Calculations on rhombohedral Ti3VC3N [R3m] with PBEsol+DMFT yield an electronic heat capacity coefficient γ of 7.024 mJ/(mol K²).
Calculations on rhombohedral NiCu6 [R-3] with PBEsol+DMFT yield an electronic heat capacity coefficient γ of 7.826 mJ/(mol K²).